When CdI2-type silicon disulfide is calculated with PBEsol, with HSE06's band energies, the acoustic scattering fraction of the p-type resistivity ρ_ac/ρ (nearest 5%) is 25 %, the momentum scattering time of holes is 16 fs, the hole mobility parallel to the c axis of a uniaxial crystal is 68 cm² V⁻¹ s⁻¹, the mobility of holes along the most favourable axis, computed using full matrix elements is 68 cm² V⁻¹ s⁻¹, the absolute value of the Seebeck coefficient S at p = 10¹⁸ cm⁻³ (p-type, same model) is 610 μV K⁻¹ and the valence-band DOS mass m*_DOS based on HSE06 band energies is 4.58 mₑ.